Compound, Symmetry, Case, Functional, Remark, Result
AgCuGa2O4, "P-6m2, no. 187", n-type conduction, HSE06 + spin-orbit coupling, -, Seebeck coefficient at 600 K and a carrier concentration of 1e+18 cm⁻³ -490 uV/K; Seebeck coefficient at 600 K and a carrier concentration of 1e+19 cm⁻³ -294 uV/K; Seebeck coefficient at 600 K and a carrier concentration of 1e+20 cm⁻³ -121 uV/K
BaMg2Si2, "I4/mmm, no. 139", holes, r2SCAN + spin-orbit coupling, "The undoped crystal's own electrons and holes change the coefficient by 10 μV/K or more up to 10²¹ per cm³ at 300 K, up to 10²¹ at 600 K and up to 10²¹ at 900 K, and the second set's often at heavier doping and lower temperature too. Those values, of which some even have their sign reversed, hang on the overlap, and on giving electrons and holes the same relaxation time. r2SCAN can close a real gap. HSE06 gives these bands no gap", Seebeck coefficient at 600 K and a carrier concentration of 1e+18 cm⁻³ -1 uV/K; Seebeck coefficient at 600 K and a carrier concentration of 1e+19 cm⁻³ -1 uV/K; Seebeck coefficient at 600 K and a carrier concentration of 1e+20 cm⁻³ 3 uV/K; Seebeck coefficient at 600 K and a carrier concentration of 1e+21 cm⁻³ 22 uV/K
ordered ZnSe0.2S0.8, "I-4m2, no. 119", holes, r2SCAN + spin-orbit coupling, -, Seebeck coefficient at 600 K and a carrier concentration of 1e+18 cm⁻³ 651 uV/K; Seebeck coefficient at 600 K and a carrier concentration of 1e+19 cm⁻³ 454 uV/K; Seebeck coefficient at 600 K and a carrier concentration of 1e+20 cm⁻³ 267 uV/K; Seebeck coefficient at 600 K and a carrier concentration of 1e+21 cm⁻³ 116 uV/K
CuMg2GaSe4, "I-42m, no. 121", holes, HSE06 + spin-orbit coupling, -, Seebeck coefficient at 600 K and a carrier concentration of 1e+18 cm⁻³ 680 uV/K; Seebeck coefficient at 600 K and a carrier concentration of 1e+19 cm⁻³ 483 uV/K; Seebeck coefficient at 600 K and a carrier concentration of 1e+20 cm⁻³ 293 uV/K; Seebeck coefficient at 600 K and a carrier concentration of 1e+21 cm⁻³ 139 uV/K
half-Heusler ZrCoBi, -, holes, r2SCAN + spin-orbit coupling, "The undoped crystal's own electrons and holes change the coefficient by 10 μV/K or more up to 10¹⁹ per cm³ at 900 K, and the second set's often at heavier doping and lower temperature too. Those values hang on the gap, and on giving electrons and holes the same relaxation time. HSE06 gives these bands a gap of 1.24 eV", Seebeck coefficient at 600 K and a carrier concentration of 1e+18 cm⁻³ 799 uV/K; Seebeck coefficient at 600 K and a carrier concentration of 1e+19 cm⁻³ 601 uV/K; Seebeck coefficient at 600 K and a carrier concentration of 1e+20 cm⁻³ 405 uV/K; Seebeck coefficient at 600 K and a carrier concentration of 1e+21 cm⁻³ 222 uV/K
PrAuGe, P63mc, electrons, r2SCAN + spin-orbit coupling, "The undoped crystal's own electrons and holes change the coefficient by 10 μV/K or more up to 10²¹ per cm³ at 300 K, up to 10²¹ at 600 K and up to 10²¹ at 900 K, and the second set's often at heavier doping and lower temperature too. Those values hang on the overlap, and on giving electrons and holes the same relaxation time. r2SCAN can close a real gap. In the DFT code and without spin-orbit coupling, HSE06 gives these bands no gap", Seebeck coefficient at 600 K and a carrier concentration of 1e+18 cm⁻³ -12 uV/K; Seebeck coefficient at 600 K and a carrier concentration of 1e+19 cm⁻³ -12 uV/K; Seebeck coefficient at 600 K and a carrier concentration of 1e+20 cm⁻³ -13 uV/K; Seebeck coefficient at 600 K and a carrier concentration of 1e+21 cm⁻³ -19 uV/K
HgSbAs, "R3m, no. 160", n-type conduction, r2SCAN + spin-orbit coupling, "The undoped crystal's own electrons and holes change the coefficient by 10 μV/K or more up to 10²¹ per cm³ at 300 K, up to 10²¹ at 600 K and up to 10²¹ at 900 K, and the second set's often at heavier doping and lower temperature too. Those values hang on the overlap, and on giving electrons and holes the same relaxation time. r2SCAN can close a real gap. HSE06 gives these bands no gap", Seebeck coefficient at 600 K and a carrier concentration of 1e+18 cm⁻³ -36 uV/K; Seebeck coefficient at 600 K and a carrier concentration of 1e+19 cm⁻³ -36 uV/K; Seebeck coefficient at 600 K and a carrier concentration of 1e+20 cm⁻³ -37 uV/K; Seebeck coefficient at 600 K and a carrier concentration of 1e+21 cm⁻³ -40 uV/K
Ba2LaAg5S6, C2/m, holes, HSE06 + spin-orbit coupling, -, Seebeck coefficient at 600 K and a carrier concentration of 1e+18 cm⁻³ 623 uV/K; Seebeck coefficient at 600 K and a carrier concentration of 1e+19 cm⁻³ 426 uV/K; Seebeck coefficient at 600 K and a carrier concentration of 1e+20 cm⁻³ 238 uV/K; Seebeck coefficient at 600 K and a carrier concentration of 1e+21 cm⁻³ 100 uV/K
Na5Y4Si4O16F, "I-4, no. 82", holes, HSE06 + spin-orbit coupling, "The holes are so heavy that they may hop rather than move in bands, which the calculation assumes", Seebeck coefficient at 600 K and a carrier concentration of 1e+18 cm⁻³ 836 uV/K; Seebeck coefficient at 600 K and a carrier concentration of 1e+19 cm⁻³ 638 uV/K; Seebeck coefficient at 600 K and a carrier concentration of 1e+20 cm⁻³ 440 uV/K; Seebeck coefficient at 600 K and a carrier concentration of 1e+21 cm⁻³ 243 uV/K
double perovskite La2ZnPtO6, -, holes, HSE06 + spin-orbit coupling, -, Seebeck coefficient at 600 K and a carrier concentration of 1e+18 cm⁻³ 688 uV/K; Seebeck coefficient at 600 K and a carrier concentration of 1e+19 cm⁻³ 489 uV/K; Seebeck coefficient at 600 K and a carrier concentration of 1e+20 cm⁻³ 294 uV/K; Seebeck coefficient at 600 K and a carrier concentration of 1e+21 cm⁻³ 119 uV/K
Sb2O(SO4)(TeO3), "P-1, no. 2", n-type conduction, r2SCAN + spin-orbit coupling, -, Seebeck coefficient at 600 K and a carrier concentration of 1e+18 cm⁻³ -724 uV/K; Seebeck coefficient at 600 K and a carrier concentration of 1e+19 cm⁻³ -526 uV/K; Seebeck coefficient at 600 K and a carrier concentration of 1e+20 cm⁻³ -328 uV/K; Seebeck coefficient at 600 K and a carrier concentration of 1e+21 cm⁻³ -133 uV/K
stannite copper cadmium germanium selenide, -, holes, r2SCAN + spin-orbit coupling, "The undoped crystal's own electrons and holes change the coefficient by 10 μV/K or more up to 10¹⁹ per cm³ at 300 K, up to 10¹⁹ at 600 K and up to 10²⁰ at 900 K, and the second set's often at heavier doping and lower temperature too. Those values, of which some even have their sign reversed, hang on the gap, and on giving electrons and holes the same relaxation time. r2SCAN usually makes a gap too narrow. HSE06 gives these bands a gap of 0.82 eV", Seebeck coefficient at 600 K and a carrier concentration of 1e+18 cm⁻³ -76 uV/K; Seebeck coefficient at 600 K and a carrier concentration of 1e+19 cm⁻³ 150 uV/K; Seebeck coefficient at 600 K and a carrier concentration of 1e+20 cm⁻³ 263 uV/K; Seebeck coefficient at 600 K and a carrier concentration of 1e+21 cm⁻³ 117 uV/K
tetragonal silicon(IV) sulfide, "I-42d, no. 122", n-type conduction, r2SCAN + spin-orbit coupling, -, Seebeck coefficient at 600 K and a carrier concentration of 1e+18 cm⁻³ -566 uV/K; Seebeck coefficient at 600 K and a carrier concentration of 1e+19 cm⁻³ -373 uV/K; Seebeck coefficient at 600 K and a carrier concentration of 1e+20 cm⁻³ -210 uV/K; Seebeck coefficient at 600 K and a carrier concentration of 1e+21 cm⁻³ -98 uV/K
ferroelectric tin hexathiohypodiphosphate, -, n-type conduction, HSE06 + spin-orbit coupling, -, Seebeck coefficient at 600 K and a carrier concentration of 1e+18 cm⁻³ -609 uV/K; Seebeck coefficient at 600 K and a carrier concentration of 1e+19 cm⁻³ -411 uV/K; Seebeck coefficient at 600 K and a carrier concentration of 1e+20 cm⁻³ -216 uV/K; Seebeck coefficient at 600 K and a carrier concentration of 1e+21 cm⁻³ -61 uV/K
Ag2Ga2Te3S, "C2, no. 5", n-type conduction, r2SCAN + spin-orbit coupling, -, Seebeck coefficient at 600 K and a carrier concentration of 1e+18 cm⁻³ -310 uV/K; Seebeck coefficient at 600 K and a carrier concentration of 1e+19 cm⁻³ -138 uV/K; Seebeck coefficient at 600 K and a carrier concentration of 1e+20 cm⁻³ -59 uV/K
CsYMo2O8, "P2/c, no. 13", holes, r2SCAN + spin-orbit coupling, -, Seebeck coefficient at 600 K and a carrier concentration of 1e+18 cm⁻³ 799 uV/K; Seebeck coefficient at 600 K and a carrier concentration of 1e+19 cm⁻³ 600 uV/K; Seebeck coefficient at 600 K and a carrier concentration of 1e+20 cm⁻³ 402 uV/K; Seebeck coefficient at 600 K and a carrier concentration of 1e+21 cm⁻³ 205 uV/K
CaAg2PdF6, "C2/m, no. 12", holes, r2SCAN + spin-orbit coupling, "The undoped crystal's own electrons and holes change the coefficient by 10 μV/K or more up to 10¹⁸ per cm³ at 900 K, and the second set's often at heavier doping and lower temperature too. Those values hang on the gap, and on giving electrons and holes the same relaxation time. r2SCAN usually makes a gap too narrow. HSE06 gives these bands a gap of 3.35 eV; The holes are so heavy that they may hop rather than move in bands, which the calculation assumes", Seebeck coefficient at 600 K and a carrier concentration of 1e+18 cm⁻³ 817 uV/K; Seebeck coefficient at 600 K and a carrier concentration of 1e+19 cm⁻³ 619 uV/K; Seebeck coefficient at 600 K and a carrier concentration of 1e+20 cm⁻³ 420 uV/K; Seebeck coefficient at 600 K and a carrier concentration of 1e+21 cm⁻³ 219 uV/K
La2BiCuS5, Pnma, holes, HSE06 + spin-orbit coupling, -, Seebeck coefficient at 600 K and a carrier concentration of 1e+18 cm⁻³ 620 uV/K; Seebeck coefficient at 600 K and a carrier concentration of 1e+19 cm⁻³ 424 uV/K; Seebeck coefficient at 600 K and a carrier concentration of 1e+20 cm⁻³ 246 uV/K; Seebeck coefficient at 600 K and a carrier concentration of 1e+21 cm⁻³ 110 uV/K
orthorhombic dibarium silicate, -, n-type conduction, r2SCAN + spin-orbit coupling, -, Seebeck coefficient at 600 K and a carrier concentration of 1e+18 cm⁻³ -553 uV/K; Seebeck coefficient at 600 K and a carrier concentration of 1e+19 cm⁻³ -357 uV/K; Seebeck coefficient at 600 K and a carrier concentration of 1e+20 cm⁻³ -179 uV/K; Seebeck coefficient at 600 K and a carrier concentration of 1e+21 cm⁻³ -100 uV/K
Ba4SbPO, I4mm, electrons, r2SCAN + spin-orbit coupling, "The undoped crystal's own electrons and holes change the coefficient by 10 μV/K or more up to 10¹⁸ per cm³ at 900 K, and the second set's often at heavier doping and lower temperature too. Those values hang on the gap, and on giving electrons and holes the same relaxation time. r2SCAN usually makes a gap too narrow. HSE06 gives these bands a gap of 1.07 eV", Seebeck coefficient at 600 K and a carrier concentration of 1e+18 cm⁻³ -449 uV/K; Seebeck coefficient at 600 K and a carrier concentration of 1e+19 cm⁻³ -257 uV/K; Seebeck coefficient at 600 K and a carrier concentration of 1e+20 cm⁻³ -101 uV/K
Ti3O5(SeO3), "P1, no. 1", holes, r2SCAN + spin-orbit coupling, -, Seebeck coefficient at 600 K and a carrier concentration of 1e+18 cm⁻³ 764 uV/K; Seebeck coefficient at 600 K and a carrier concentration of 1e+19 cm⁻³ 565 uV/K; Seebeck coefficient at 600 K and a carrier concentration of 1e+20 cm⁻³ 367 uV/K; Seebeck coefficient at 600 K and a carrier concentration of 1e+21 cm⁻³ 170 uV/K
BaHgSn, "P63/mmc, no. 194", n-type conduction, HSE06 + spin-orbit coupling, -, Seebeck coefficient at 600 K and a carrier concentration of 1e+18 cm⁻³ -15 uV/K; Seebeck coefficient at 600 K and a carrier concentration of 1e+19 cm⁻³ -18 uV/K; Seebeck coefficient at 600 K and a carrier concentration of 1e+20 cm⁻³ -51 uV/K; Seebeck coefficient at 600 K and a carrier concentration of 1e+21 cm⁻³ -77 uV/K
Au7P10I, "P-31m, no. 162", holes, HSE06 + spin-orbit coupling, -, Seebeck coefficient at 600 K and a carrier concentration of 1e+18 cm⁻³ 666 uV/K; Seebeck coefficient at 600 K and a carrier concentration of 1e+19 cm⁻³ 471 uV/K; Seebeck coefficient at 600 K and a carrier concentration of 1e+20 cm⁻³ 274 uV/K; Seebeck coefficient at 600 K and a carrier concentration of 1e+21 cm⁻³ 80 uV/K
Ba2Cu2S3, "C2/m, no. 12", n-type conduction, HSE06 + spin-orbit coupling, -, Seebeck coefficient at 600 K and a carrier concentration of 1e+18 cm⁻³ -543 uV/K; Seebeck coefficient at 600 K and a carrier concentration of 1e+19 cm⁻³ -347 uV/K; Seebeck coefficient at 600 K and a carrier concentration of 1e+20 cm⁻³ -165 uV/K; Seebeck coefficient at 600 K and a carrier concentration of 1e+21 cm⁻³ -50 uV/K